First-principles data

Task: estimate the r2SCAN+rVV10 result for Au5Sn2Sb2 (space group C2/m, no. 12).
Answer: plasma frequency ωp 4.71 eV, square root of the mean-square Fermi velocity 7.61 ×10⁵ m/s, ρλ 18.0 ×10⁻¹⁶ Ω m², lowest Drude plasma frequency 3.66 eV, largest principal plasma frequency 5.20 eV and ρλ product along the best axis 15.3 ×10⁻¹⁶ Ω m²

Q: What does r²SCAN give for Y5Sc4Ga4 (space group I4/m, no. 87)?
A: The plasma frequency ωp is 1.66 eV, the square root of the mean-square Fermi velocity is 1.96 ×10⁵ m/s, the ρλ is 37.3 ×10⁻¹⁶ Ω m², the lowest Drude plasma frequency is 1.53 eV, the largest principal plasma frequency is 1.91 eV and the ρλ product along the best axis is 28.8 ×10⁻¹⁶ Ω m².

Q: What does r²SCAN give for MgPt2Ga (space group I4/mmm, no. 139)?
A: The plasma frequency ωp is 7.01 eV, the square root of the mean-square Fermi velocity is 11.9 ×10⁵ m/s, the ρλ is 12.2 ×10⁻¹⁶ Ω m², the lowest Drude plasma frequency is 5.44 eV, the largest principal plasma frequency is 9.40 eV and the ρλ product along the best axis is 6.81 ×10⁻¹⁶ Ω m².

Task: estimate the r²SCAN result for ZrTa6C3S6 (space group C2/m, no. 12).
Answer: plasma frequency ωp 2.96 eV, square root of the mean-square Fermi velocity 3.99 ×10⁵ m/s, ρλ 24.2 ×10⁻¹⁶ Ω m², lowest Drude plasma frequency 2.05 eV, largest principal plasma frequency 3.36 eV and ρλ product along the best axis 19.1 ×10⁻¹⁶ Ω m²